Calculations on KMnSb (P4/nmm) with PBE yield a unit cell volume of 174.2 Å³ and a number of atoms in the cell of 6.